formula & symmetry & system & theory & result \\
\hline
Zn2Ag2Sr & I4/mmm, #139 & - & r2SCAN & reflectance at 450 nm 78 %; reflectance at 550 nm 78 %; reflectance at 633 nm 77 %; reflectance at 650 nm 78 % \\
Mg3LaSb3 & R-3, #148 & 121Sb Mössbauer parameters & r2SCAN+rVV10 & Sb isomer shift relative to InSb 1.26 mm/s; Sb Mössbauer quadrupole coupling constant e²qQ 1.80 mm/s; principal component of the electric field gradient at the antimony site -4.11 ×10²¹ V/m²; EFG asymmetry parameter η at the Sb site 0.80 \\
CsAcO2 & P63/mmc & - & SevenNet-l3i5+D3(BJ) (machine-learned potential) & mean atomic volume 22.1 A^3/atom \\
BaSrZnN2 & I4mm & - & r2SCAN & first-neighbor distance r(Zn–N) 1.82 Å; first-neighbor distance r(Sr–N) 2.55 Å; first-neighbor distance r(Ba–N) 2.62 Å \\
MoNbBa2O6 & Pm-3m, #221 & - & r2SCAN & maximum local magnetic moment 1.25 μB; volume magnetization μ_0M 0.02 T; absolute spin polarisation at the Fermi level 26 % \\
Na3B3O7H2 & Pnma, #62 & - & r2SCAN & √⟨u_a²⟩ of Na at 298 K 0.108 Å; rms vibrational amplitude of Na in the b direction at 298 K 0.113 Å; r.m.s. amplitude of thermal vibration of Na along the c-axis at T = 298 K 0.122 Å; √⟨u_a²⟩ of H at 298 K 0.158 Å; rms vibrational amplitude of H in the b direction at 298 K 0.154 Å; r.m.s. amplitude of thermal vibration of H along the c-axis at T = 298 K 0.127 Å \\
TiGeSe6 & C2/m, #12 & - & r2SCAN+rVV10 & magnitude of C_Q(Ge) 60.2 MHz; highest ν_NQR(Ge) 9.97 MHz \\
BiMgSr2Sb & Cmc21, #36 & O_Sb & r2SCAN+rVV10 with HSE06 band edges & E_ZPL (hole capture, initial charge 0) 0.69 eV; Franck-Condon shift d_FC for capture of a hole by a center of charge 0 0.47 eV \\
Ru4SmB4 & I41/acd, #142 & - & r2SCAN & elastic stiffness C11 433 GPa; elastic stiffness C12 150 GPa; elastic stiffness C13 176 GPa; elastic stiffness C33 418 GPa; elastic stiffness C44 118 GPa; elastic stiffness C66 93.2 GPa \\
AlNi4Ge3 & Cm, #8 & - & r2SCAN & Ni-3d N(E_F) per eV per Ni atom 0.55; Al-3p N(E_F) per eV per Al atom 0.19; Ge-4s N(E_F) per eV per Ge atom 0.046; Ge-4p N(E_F) per eV per Ge atom 0.31 \\
Rb2PbNiBr6 & Fm-3m & - & r2SCAN+U+rVV10 shifted to the HSE06 gap & absorption threshold for vertical transitions at α = 10 μm⁻¹ 2.93 eV; direct-transition absorption coefficient α(589 nm) 0.00 per μm; photovoltaic efficiency limit of a 0.5 μm film from direct optical transitions 6.5 % \\
VGaSe3 & P21/m, #11 & - & r2SCAN+rVV10 & average spin moment per V atom including induced moments 2 μB \\
CuCd5 & P-3m1, #164 & - & r2SCAN & density 8.749 g cm⁻³; mean NN distance 2.910 Å; unit-cell parameter a 3.105 Å; c 14.22 Å; average of the 12 shortest interatomic distances from the Cd site 3.066 Å \\
C2H3AgN4 & C2/c, #15 & valence-band holes & HSE06 with spin–orbit coupling & absolute Seebeck coefficient S(T = 900 K) at doping level N = 1e+18 cm⁻³ 792 uV/K; absolute Seebeck coefficient S(T = 900 K) at doping level N = 1e+19 cm⁻³ 593 uV/K; absolute Seebeck coefficient S(T = 900 K) at doping level N = 1e+20 cm⁻³ 395 uV/K; absolute Seebeck coefficient S(T = 900 K) at doping level N = 1e+21 cm⁻³ 194 uV/K \\
PtLaSb & P63mc, #186 & - & HSE06 & calculated E_g^SOC 0.00 eV \\
Nb2Sr3O8 & R-3, #148 & - & the Bethe-Salpeter equation for an X-ray absorption spectrum (on r2SCAN's bands) & X-ray absorption cross section at the first maximum of the oxygen K edge from the Bethe–Salpeter equation 2.53 Mb \\
Ni5Li3OF11 & P1, #1 & - & r2SCAN+U & distance to the convex hull 65 meV atom⁻¹; density 4.33 g cm⁻³ \\
MoLa3O7 & P212121, #19 & - & r2SCAN+U and HSE06 & low-frequency dielectric constant 27.9 \\
HgTlBr3 & P21/m, #11 & - & r2SCAN+rVV10 & centre of gravity of the occupied Br 4p states with respect to the top of the valence band -1.67 eV \\
1T-VSeS & - & - & r2SCAN+rVV10 & D(E_F) 0.31 per eV per atom \\
BiAsN & Cm, #8 & - & r2SCAN+rVV10 shifted to the HSE06 gap & calculated absorption onset relative to the band gap 0.80 eV; absorption threshold for vertical transitions at α = 10 μm⁻¹ 1.60 eV; direct-transition absorption coefficient α(589 nm) 18 per μm; photovoltaic efficiency limit of a 0.5 μm film from direct optical transitions 11.3 % \\
Cd3Au10Y4 & Cmce, #64 & - & r2SCAN & Y-4d N(E_F) per eV per Y atom 0.86; Au-5d N(E_F) per eV per Au atom 0.053; Cd-4d N(E_F) per eV per Cd atom 0.007 \\
4H-ZnS & P63mc & Zn 2p3/2 core level & HSE06 & core-level binding energy referenced to the VBM 1017.88 eV \\
Ta2Se & C2/m, #12 & - & r2SCAN & average volume of tantalum atoms by Bader partitioning 16.4 Å³; average volume of selenium atoms by Bader partitioning 22.6 Å³ \\
HgNa6F12 & R-3, #148 & - & r2SCAN & magnetic moment on the mercury atom 0.57 μB \\
Cs2CePuSe4 & P2/m & - & r2SCAN+rVV10 shifted to the HSE06 gap & calculated absorption onset relative to the band gap 0.02 eV; absorption threshold for vertical transitions at α = 10 μm⁻¹ 4.23 eV; direct-transition absorption coefficient α(589 nm) 0.00 per μm; photovoltaic efficiency limit of a 0.5 μm film from direct optical transitions 6.6 % \\
C16H14N2O5 & P-1, #2 & - & r2SCAN+rVV10 shifted to the HSE06 gap & index of refraction at 589 nm for light polarized 18° from the c-axis 4.19; refractive index at 589 nm in a direction 18° from the a axis 1.59; n(589 nm) at 21° from the b axis 3.14 \\
AgGaNb2S5 & Pca21 & - & r2SCAN+rVV10 & mean atomic volume 19.1 A^3/atom \\
NiMnCl6 & P-31m, #162 & - & HLE16 & electron effective mass m* 2.20 m_e \\
ordered Ba0.75Ca0.25Te & Cmmm, #65 & - & r2SCAN & lowest Γ-point phonon frequency excluding acoustic modes (imaginary reported as negative) 44.16 1/cm; ε_∞ (isotropic average) 5.495; directionally averaged long-wavelength refractive index 2.344 \\
ordered Zr0.5Ti0.5O2 & P2/c, #13 & H_i & DD-RSH-CAM & ε(0/+) − E_v 4.16 eV; acceptor ionization energy (-/0) 5.25 eV \\
Ga2Sr3As4 & C2/c, #15 & (100) plane strained biaxially by -1.6% & HSE06 & mean atomic volume 26.5 A^3/atom \\